Calculated properties

TaGaBa2O6 (Fm-3m, No. 225), window: 450 900 / r2SCAN meta-GGA / frequency of the strongest IR mode between 450 and 900 cm⁻¹: 545 cm^-1 / IR intensity of the strongest mode between 450 and 900 cm⁻¹: 1897 km/mol per formula unit / total IR intensity per unit volume between 450 and 900 cm⁻¹: 14.48 km/mol per Å³ / IR intensity ratio I_max(450–900 cm⁻¹)/I_total(full spectrum): 17 % / maximum zone-center phonon frequency without the nonanalytic correction: 789 cm^-1